Calculated properties

TaNiP in #62 was studied in DFT (r2SCAN), where its lightness in the CIE L*a*b* color space equals 75, its CIELAB red-green coordinate a* equals 0.00, its CIELAB b* (+ yellow, − blue) equals 3 and its metric chroma C*_ab equals 3.
Rh2AuSn2 in #127 was studied in DFT (r2SCAN), where its lightness in the CIE L*a*b* color space equals 74, its CIELAB red-green coordinate a* equals -4, its CIELAB b* (+ yellow, − blue) equals 3 and its metric chroma C*_ab equals 5.
Within DFT (r2SCAN), Sc3MgGa12 in #123 is found to have a lightness in the CIE L*a*b* color space of 89, a CIELAB red-green coordinate a* of -1, a CIELAB b* (+ yellow, − blue) of 0.00 and a metric chroma C*_ab of 1.
Within r2SCAN+rVV10, Y2RhBi in P21/m is found to have a lightness in the CIE L*a*b* color space of 74, a CIELAB red-green coordinate a* of 2, a CIELAB b* (+ yellow, − blue) of 1 and a metric chroma C*_ab of 2.
Within DFT (r2SCAN), Y2Ni3PtAs4 in #115 is found to have a lightness in the CIE L*a*b* color space of 76, a CIELAB red-green coordinate a* of -2, a CIELAB b* (+ yellow, − blue) of 3 and a metric chroma C*_ab of 3.
Within DFT (r2SCAN), Sr2Rh4ZnGe3 in #115 is found to have a lightness in the CIE L*a*b* color space of 79, a CIELAB red-green coordinate a* of 1, a CIELAB b* (+ yellow, − blue) of 2 and a metric chroma C*_ab of 3.
Within DFT (r2SCAN), Mg5RhAu2 in #55 is found to have a lightness in the CIE L*a*b* color space of 86, a CIELAB red-green coordinate a* of 0.00, a CIELAB b* (+ yellow, − blue) of 3 and a metric chroma C*_ab of 3.
Ta3Nb2W in #74 was studied in DFT (r2SCAN), where its lightness in the CIE L*a*b* color space equals 74, its CIELAB red-green coordinate a* equals 3, its CIELAB b* (+ yellow, − blue) equals -2 and its metric chroma C*_ab equals 3.
Ta5Ni4As4 in #87 was studied in DFT (r2SCAN), where its lightness in the CIE L*a*b* color space equals 77, its CIELAB red-green coordinate a* equals 0.00, its CIELAB b* (+ yellow, − blue) equals 2 and its metric chroma C*_ab equals 2.
Within DFT (r2SCAN), IrZn in #12 is found to have a lightness in the CIE L*a*b* color space of 80, a CIELAB red-green coordinate a* of 1, a CIELAB b* (+ yellow, − blue) of -2 and a metric chroma C*_ab of 2.
Within DFT (r2SCAN), Zr4Al2S in #12 is found to have a lightness in the CIE L*a*b* color space of 75, a CIELAB red-green coordinate a* of 1, a CIELAB b* (+ yellow, − blue) of 2 and a metric chroma C*_ab of 2.
Ga5Al7 in #12 was studied in DFT (r2SCAN), where its lightness in the CIE L*a*b* color space equals 98, its CIELAB red-green coordinate a* equals 0.00, its CIELAB b* (+ yellow, − blue) equals 0.00 and its metric chroma C*_ab equals 0.00.